Computed values

CoCuCrS4 (P222, No. 16)
functional: hybrid DFT (HSE06)
remark: doubtful; another spin order may be lower
magnetic moment: 2.00 μB/formula unit

LaAcO2(O2) (C2/m, No. 12)
functional: r²SCAN+rVV10
magnetic moment: 0.00 μB/formula unit

MnPt4 (I4/m, No. 87)
functional: DFT (PBEsol)
remark: other calculations of this phase find no net moment
magnetic moment: 4.05 μB/formula unit

ZrCo4As2 (P4_2/mnm, No. 136)
functional: DFT (r2SCAN)
magnetic moment: 0.00 μB/formula unit

Ca2Ge (P6_3/mmc, No. 194)
functional: r²SCAN+rVV10
magnetic moment: 0.00 μB/formula unit

SrIr2Ge2 (I4/mmm, No. 139)
functional: r²SCAN+rVV10
magnetic moment: 0.00 μB/formula unit

Mg2AgIn (Fm-3m, No. 225)
functional: DFT (r2SCAN)
magnetic moment: 0.00 μB/formula unit

Fe3Sn (P63/mmc)
functional: DFT (PBEsol)
magnetic moment: 6.56 μB/formula unit

MnNiV2O7 (C2, No. 5)
functional: TASK
remark: not the ground state
magnetic moment: 7.00 μB/formula unit

NaZnGe (P-6m2, No. 187)
functional: DFT (r2SCAN)
magnetic moment: 0.00 μB/formula unit

MnFePd3Ni3 (P4mm, No. 99)
functional: DFT (LDA)
remark: another spin order may be lower
magnetic moment: 9.19 μB/formula unit

Na2La2AlNb2O10 (I4/mmm, No. 139)
functional: DFT (r2SCAN)
magnetic moment: 0.00 μB/formula unit